Calculated properties

Formula & Space group & Theory & Distance to the next valence band [eV] \\
\hline
CrTh3N6 & Cmc21 & DFT (r2SCAN) & 0.04 \\
CsICl$_2$ & R-3m & r²SCAN+rVV10 & 0.00 \\
Y$_2$Si$_2$O$_7$ & P2$_1$/m & DFT (r2SCAN) & 0.04 \\
BaZrF$_6$ & Cmme & DFT (r2SCAN) & 0.00 \\
Y2S3 & Pnma & DFT (r2SCAN) & 0.22 \\
Pd(BF$_4$)F & C2/c & r²SCAN+rVV10 & 0.00 \\
K$_3$Tb$_2$DyO$_6$ & C2/m & DFT (r2SCAN) & 0.00 \\
RbScGeBr$_6$ & P312 & r²SCAN+rVV10 & 0.93 \\
SmY$_3$V$_4$O$_{16}$ & C222 & DFT (r2SCAN) & 0.03 \\
BaAgF$_5$ & P-1 & DFT (r2SCAN) & 0.14 \\
Rb$_4$K$_3$AgF$_8$ & R-3m & DFT (r2SCAN) & 0.00 \\
La$_3$InS$_6$ & Cmc2$_1$ & r²SCAN+rVV10 & 0.00 \\
Sb6O13 & Imm2 & DFT (r2SCAN) & 0.02 \\
Ca$_3$LaAs$_3$ & P2$_1$3 & r²SCAN+rVV10 & 0.00 \\
SrLaAgTe2S & Cmcm & r²SCAN+rVV10 & 0.02 \\
SmAsO4 & I41/amd & DFT (r2SCAN) & 0.00 \\
Rb$_2$BiPaO$_6$ & Fm-3m & DFT (r2SCAN) & 0.00 \\
C$_{16}$H$_{15}$NO$_3$S & P-1 & r²SCAN+rVV10 & 0.17 \\
Be$_3$P$_2$ & P4$_2$/nmc & DFT (r2SCAN) & 0.00 \\
C14H18Cl2N6O6Pd & P-1 & r²SCAN+rVV10 & 0.08 \\
SbSCl9 & R-3m & r²SCAN+rVV10 & 0.01 \\
AgZn3GaS5 & P1 & DFT (r2SCAN) & 0.02 \\
AuSiAs & C2 & DFT (r2SCAN) & 1.25 \\
Ag$_2$SnTeS$_2$ & Imm2 & r²SCAN+rVV10 & 0.16 \\
Li(NH$_3$)BH$_4$ & Pnma & r²SCAN+rVV10 & 0.00 \\
BaPdO$_3$ & P6$_3$/mmc & DFT (r2SCAN) & 0.00 \\
C19H15NOS2 & P21 & r²SCAN+rVV10 & 0.00 \\
CaYAgTe$_3$ & C2/m & r²SCAN+rVV10 & 0.21 \\
Ca$_3$BiP & P2$_1$/m & r²SCAN+rVV10 & 0.01 \\
Zr-Ni-Al-Bi compound Zr2Ni2AlBi & I-42d & DFT (r2SCAN) & 0.00 \\
K$_2$Pt(PO$_4$)$_2$ & P-3 & DFT (r2SCAN) & 0.22 \\
CsKSn2Bi2 & P3m1 & r²SCAN+rVV10 & 0.59 \\